r²SCAN predicts that Ca4Ti3SnSi4O20 (P-1) has a hole Fröhlich coupling constant of 6.92 and an average LO phonon energy of 74 meV. r²SCAN gives orthorhombic BaNH<sub>11</sub>B<sub>2</sub> (#62) a hole Fröhlich coupling constant of 13.9 and an average LO phonon energy of 37 meV.